Formula  Space group  Case  Functional  Remark  Result  measured
SrCaMgBi2  Cmc21  -  r2SCAN  -  high-frequency dielectric constant ε_∞ (r2SCAN) 10.67  -
ZrSc₄Sb₅  Immm  -  r2SCAN+rVV10  -  C44 30.5 GPa; C55 78.8 GPa; C66 30.2 GPa  -
Ba5B4O10F2  C2/c  holes  r2SCAN + SOC  The holes are so heavy that they may hop rather than move in bands, which the calculation assumes  maximum S²σ/τ at room temperature 4.6 ×10¹⁰ W/(m K² s); maximum S²σ/τ at 600 K 5.2 ×10¹⁰ W/(m K² s); maximum S²σ/τ at 900 K 5.1 ×10¹⁰ W/(m K² s)  -
BaPt2GeBi  P21/m  -  r2SCAN  -  imaginary part of the dielectric constant due to interband transitions at 3 eV 11; imaginary part of the dielectric constant due to interband transitions at 5 eV 8.1  -
Y4Rh3Si  Pmm2  -  r2SCAN  -  Fermi-level DOS projected onto Y 4d orbitals (per eV per Y atom) 0.47; Fermi-level DOS projected onto Rh 4d orbitals (per eV per Rh atom) 0.30; Fermi-level DOS projected onto Si 3p orbitals (per eV per Si atom) 0.75  -
chalcopyrite AlCuS₂  -  Pt substituting for Al (Pt(Al)), 1 in 8  r2SCAN  doubtful: the moment doesn't fit the electron count, so bands are partly filled on this k-mesh  calculated largest spacing between adjacent energy levels near the Fermi level 1.488 eV; calculated gap between the highest occupied and lowest unoccupied levels 0.000 eV  undoped AlCuS2 (chalcopyrite, I-42d): band gap 3.49 eV
SnHf₃B  Cmcm  -  r2SCAN  -  ħω_p 4.12 eV; rms Fermi velocity ⟨v_F²⟩^(1/2) 5.24 ×10⁵ m/s; λ × ρ_0 15.5 ×10⁻¹⁶ Ω m²; min. plasma freq. 2.92 eV; ω_p,max 5.74 eV; ρ × λ (best axis) 8.28 ×10⁻¹⁶ Ω m²  -
ScZr4In5  P4/mmm  -  r2SCAN  -  Fermi-level DOS projected onto Sc 3d orbitals (per eV per Sc atom) 0.81; Fermi-level DOS projected onto Zr 4d orbitals (per eV per Zr atom) 0.90; Fermi-level DOS projected onto In 5s orbitals (per eV per In atom) 0.025; Fermi-level DOS projected onto In 5p orbitals (per eV per In atom) 0.19  -
TiMg₂O₄  P3̄m1  -  r2SCAN+D3(BJ)-ATM  -  minimum optical phonon frequency ω_min at the Γ point (imaginary modes negative) 93.99 1/cm; mean electronic dielectric constant ε_∞ 3.295; n_∞ (orientational average) 1.815; optical birefringence (extraordinary minus ordinary) 0.064  TiMg2O4 (cubic, Fd-3m): refractive index 1.959 (at 589 nm)
Ta₂O₅  Cm  at 600 K  r2SCAN  -  lattice contribution to the thermal conductivity along a within one grain of size 100 nm 1.7 W/(m K); single-grain lattice thermal conductivity κ_l (b axis, 100 nm grain) 1.4 W/(m K); lattice contribution to the thermal conductivity along c within one grain of size 100 nm 2.1 W/(m K)  -
SnAlGeSb  R3m  -  HSE06  -  calculated minimum direct energy gap 0.71 eV  -
GaRh₅Sc₂B₂  P4/mbm  -  r2SCAN + SOC  The undoped crystal's own electrons and holes change the coefficient by 10 μV/K or more up to 10²¹ per cm³ at 300 K, up to 10²¹ at 600 K and up to 10²¹ at 900 K, and the second set's often at heavier doping and lower temperature too. Those values hang on the overlap, and on giving electrons and holes the same relaxation time. r2SCAN can close a real gap. HSE06 gives these bands no gap  Seebeck coefficient at zero doping and T = 300 K 23 μV/K; Seebeck coefficient at zero doping and T = 600 K 36 μV/K; Seebeck coefficient at zero doping and T = 900 K 37 μV/K  -